Q: What does PBEsol+DMFT give for Ti5S4 (space group I4/m, #87)?
A: The maximum PM-phase persistent d-shell moment is 0.207 Bohr magnetons, the largest instantaneous d-shell magnetic moment is 1.623 Bohr magnetons and the quasiparticle mass enhancement 1/Z is 1.245.

Q: What does r2SCAN meta-GGA give for ZnGa3Sn (space group P21/m, #11)?
A: The ħω_p is 6.31 eV, the √⟨v_F²⟩ is 9.31 ×10⁵ m/s, the bulk resistivity × electron mean free path is 12.7 ×10⁻¹⁶ Ω m², the lowest Drude plasma frequency is 5.06 eV, the ω_p,max is 8.06 eV and the ρλ product along the best axis is 8.70 ×10⁻¹⁶ Ω m².